Q: What does HSE06 give for Ti4AlGe in I422?
A: The lowest optical phonon at the zone centre (negative if imaginary) is 127.3 cm⁻¹.

Q: What does MACE-MPA-0 (machine-learned potential) give for Na2Co2TeO6 in C2/m?
A: The lowest optical phonon at the zone centre (negative if imaginary) is 53.63 cm⁻¹.

Task: estimate the PET-MAD-S 1.6 (machine-learned potential) result for BeCu2SnSeS3 in P1 (P = 20 GPa).
Answer: lowest optical phonon at the zone centre (negative if imaginary) 37.86 cm⁻¹

Task: estimate the PET-OMAD-S (machine-learned potential) result for Na4AuBr3 in Cmmm.
Answer: lowest optical phonon at the zone centre (negative if imaginary) 33.54 cm⁻¹